First-principles data

Crystal & Symmetry & Method & Result \\
\hline
LaAg12 & I4/mmm & r²SCAN & average atomic basin volume of lanthanum from Bader analysis 23.4 Å^3; average atomic basin volume of silver from Bader analysis 18.9 Å^3 \\
Ba5Te4I & Immm & r2SCAN+rVV10 & average atomic basin volume of barium from Bader analysis 30.2 Å^3; average atomic basin volume of tellurium from Bader analysis 55.9 Å^3; average atomic basin volume of iodine from Bader analysis 52.7 Å^3 \\
Ga3Rh2Hf3 & P-62m, hexagonal & r²SCAN & average atomic basin volume of hafnium from Bader analysis 13.8 Å^3; average atomic basin volume of rhodium from Bader analysis 20.5 Å^3; average atomic basin volume of gallium from Bader analysis 19.5 Å^3 \\
IrRh2Ti3 & P4/mmm, tetragonal & r²SCAN & average atomic basin volume of titanium from Bader analysis 9.4 Å^3; average atomic basin volume of rhodium from Bader analysis 19.8 Å^3; average atomic basin volume of iridium from Bader analysis 20.9 Å^3 \\
Au2LaCa2 & P4/mbm, tetragonal & r²SCAN & average atomic basin volume of calcium from Bader analysis 15.5 Å^3; average atomic basin volume of lanthanum from Bader analysis 33.6 Å^3; average atomic basin volume of gold from Bader analysis 37.6 Å^3 \\
Fe6CaAs4 & P-6m2, hexagonal & r²SCAN & average atomic basin volume of calcium from Bader analysis 12.6 Å^3; average atomic basin volume of iron from Bader analysis 12.1 Å^3; average atomic basin volume of arsenic from Bader analysis 20.4 Å^3 \\
Ga5CuSc & P4/mmm, tetragonal & r²SCAN & average atomic basin volume of scandium from Bader analysis 11.3 Å^3; average atomic basin volume of copper from Bader analysis 13.8 Å^3; average atomic basin volume of gallium from Bader analysis 18.3 Å^3 \\
Os2B3 & P63/mmc, hexagonal & r²SCAN & average atomic basin volume of osmium from Bader analysis 14.0 Å^3; average atomic basin volume of boron from Bader analysis 6.6 Å^3 \\
FeCr8V2 & C2/m, monoclinic & r²SCAN & average atomic basin volume of vanadium from Bader analysis 11.6 Å^3; average atomic basin volume of chromium from Bader analysis 13.0 Å^3; average atomic basin volume of iron from Bader analysis 14.2 Å^3 \\
orthorhombic ZnGeN2 & Pna21, orthorhombic & r²SCAN & average atomic basin volume of zinc from Bader analysis 10.5 Å^3; average atomic basin volume of germanium from Bader analysis 8.6 Å^3; average atomic basin volume of nitrogen from Bader analysis 13.1 Å^3 \\
Mg2Sc3 & P4/mmm, tetragonal & r²SCAN & average atomic basin volume of scandium from Bader analysis 20.0 Å^3; average atomic basin volume of magnesium from Bader analysis 28.1 Å^3 \\
K4VC6N6 & P21/c, monoclinic & r²SCAN & average atomic basin volume of potassium from Bader analysis 21.5 Å^3; average atomic basin volume of vanadium from Bader analysis 9.1 Å^3; average atomic basin volume of carbon from Bader analysis 13.6 Å^3; average atomic basin volume of nitrogen from Bader analysis 23.9 Å^3 \\